crystal & space group & functional & result \\
\hline
AgSSeY & Cmm2, No. 35 & DFT-r2SCAN & quadrupole coupling size (S) 7.89 MHz; highest NQR line (S) 4.05 MHz \\
H₆PdRhSr₂ & I4/mmm, No. 139 & DFT-r2SCAN & quadrupole coupling size (Pd) 41.4 MHz; highest NQR line (Pd) 12.4 MHz \\
CNbPTi & P6̄m2, No. 187 & DFT-r2SCAN & quadrupole coupling size (Nb) 9.80 MHz; highest NQR line (Nb) 1.63 MHz; field gradient Vzz (C) 0.27 ×10²¹ V/m²; field gradient's asymmetry (C) 0.00 \\
sodalite-type Be₃BrLi₄O₁₂P₃ & - & DFT-r2SCAN & quadrupole coupling size (O) 5.77 MHz; highest NQR line (O) 1.70 MHz; field gradient Vzz (Br) 0.00 ×10²¹ V/m² \\
BaPd2As & I41/amd & r²SCAN+rVV10 & quadrupole coupling size (As) 32.2 MHz; highest NQR line (As) 16.1 MHz \\
AlTa & P2₁/m, No. 11 & DFT-r2SCAN & quadrupole coupling size (Al) 5.99 MHz; highest NQR line (Al) 1.61 MHz \\
La₇MgNi₂ & P4/mbm, No. 127 & DFT-r2SCAN & quadrupole coupling size (Ni) 24.5 MHz; highest NQR line (Ni) 12.7 MHz \\
Zr3NiAl3Ge2 & P-62m & DFT-r2SCAN & quadrupole coupling size (Ni) 12.0 MHz; highest NQR line (Ni) 6.01 MHz; field gradient Vzz (Al) -1.64 ×10²¹ V/m²; field gradient's asymmetry (Al) 0.70; quadrupole coupling size (Al) 5.80 MHz; highest NQR line (Al) 1.61 MHz \\
CrMgO₅P & C2/c, No. 15 & r²SCAN+U & quadrupole coupling size (Cr) 54.2 MHz; highest NQR line (Cr) 27.4 MHz; field gradient Vzz (P) 1.12 ×10²¹ V/m²; field gradient's asymmetry (P) 0.25 \\
BiGa₂Mg₄ & I4̄m2, No. 119 & DFT-r2SCAN & quadrupole coupling size (Bi) 325 MHz; highest NQR line (Bi) 53.2 MHz \\
MgNZr₃ & C2/m, No. 12 & DFT-r2SCAN & quadrupole coupling size (N) 0.784 MHz; highest NQR line (N) 0.775 MHz \\
Ce3Cu3Sb4 & I-43d & DFT-r2SCAN & quadrupole coupling size (Sb) 236 MHz; highest NQR line (Sb) 70.8 MHz \\